{"compound": "tetradymite-type Bi2TeSe2", "system": "missing Se atom (v_Se)", "method": "r²SCAN+rVV10 with HSE06 band edges", "charge-state transition level (2+/0) referenced to the VBM [eV]": 0.81, "charge-state transition level (2+/0) under the CBM [eV]": 0.38}
{"compound": "rhombohedral CdBr2", "space_group": "R-3m, #166", "system": "absolute temperature 300 K", "method": "r²SCAN+rVV10", "percentage ratio of third-order to harmonic forces under classical thermal sampling": 25, "four-phonon scattering as a percentage of all scattering of heat-carrying phonons": 12, "percentage of κ_lat carried by phonon coherences": 6}
{"compound": "Co3Pd3GeSi2", "space_group": "P-62m", "method": "r²SCAN", "D_calc [g/cc]": 8.85, "energy relative to competing phases [meV atom⁻¹]": 137, "atomisation energy per atom [eV per atom]": 4.73, "electronic DOS g(E_F) [per eV per atom]": 0.47}
{"compound": "trigonal NaCuMgF6", "space_group": "P312, #149", "method": "r²SCAN", "computed bandgap energy [eV]": 2.24}
{"compound": "tetragonal SrNp2F12", "space_group": "I4/mcm, #140", "method": "r²SCAN", "mean vibrational wavenumber of the Sr sublattice [cm⁻¹]": 142, "mean vibrational wavenumber of the Np sublattice [cm⁻¹]": 143, "mean vibrational wavenumber of the F sublattice [cm⁻¹]": 268}
{"compound": "LiZrPd2", "space_group": "P63/mmc", "method": "r²SCAN+SOC", "formation energy from the elements [eV per atom]": -0.60}
{"compound": "tetragonal V4TaC5", "space_group": "I4/m, #87", "method": "GGA-PBEsol", "remark": "without LO-TO splitting", "highest phonon wavenumber at q = 0 (without LO–TO splitting) [cm⁻¹]": 756}
{"compound": "KCuThSe3", "space_group": "Cmcm", "method": "r²SCAN+rVV10", "hull distance [meV atom⁻¹]": 0.0, "atomisation energy per atom [eV per atom]": 4.78, "D_calc [g/cc]": 5.84, "formation energy with SOC [eV per atom]": -1.528}
{"compound": "monoclinic Pd2Pt3Cu2", "space_group": "C2/m, #12", "method": "r²SCAN", "magnitude of e²qQ/h at the Cu site [MHz]": 4.37, "max. NQR freq. (Cu) [MHz]": 2.36}
{"compound": "trigonal CdSe", "space_group": "P3221, #154", "method": "vdW-DF3-opt1", "maximum phonon frequency at Γ (simulation cell) [cm⁻¹]": 200.9}
{"compound": "La2Cu5Al12", "space_group": "R-3m", "method": "r²SCAN", "nearest-neighbour Cu–Al distance [Å]": 2.58, "NN Cu–Cu separation [Å]": 2.58, "nearest-neighbour La–Al distance [Å]": 3.26}
{"compound": "BiTaO4", "space_group": "P-1", "method": "r²SCAN+rVV10", "D_calc [g/cc]": 9.36, "energy relative to competing phases [meV atom⁻¹]": 5, "atomisation energy per atom [eV per atom]": 6.15, "lab value": "BiTaO4 (phase not stated): density 9.149 g/cm³ (from XRD lattice parameters)"}
{"compound": "tetragonal Ba4Hf3O10", "space_group": "I4/mmm, #139", "system": "[100]–[001] shear strain: +0.75%", "method": "GGA-PBEsol", "lowest zone-center optical phonon frequency (negative if imaginary) [cm⁻¹]": 50.06}
{"compound": "rhombohedral Rb2Sn(IO3)6", "space_group": "R-3, #148", "method": "r²SCAN", "electronic dielectric constant": 3.73, "lattice contribution to the static dielectric constant": 7.47, "optical refractive index": 1.93, "birefringence": 0.023, "reflectance in the transparent region below the gap": 0.101, "electronic polarizability [Å³ per formula unit]": 50.4}
{"compound": "triclinic Ba3Si2B6O16", "space_group": "P-1, #2", "system": "O-site F (F_O), 2i position, fractional coordinates 0.2, 0.32, 0.99", "method": "HSE", "charge-state transition level (1+/1-) referenced to the VBM [eV]": 4.76, "charge-state transition level (1+/1-) under the CBM [eV]": 2.61}
{"compound": "tetragonal Ti2MnAg", "space_group": "P4/mmm, #123", "method": "r²SCAN", "elastic stiffness C11 [GPa]": 267, "elastic stiffness C12 [GPa]": 72.0, "elastic stiffness C13 [GPa]": 112, "elastic stiffness C33 [GPa]": 159, "elastic stiffness C44 [GPa]": 59.9, "elastic stiffness C66 [GPa]": 18.4}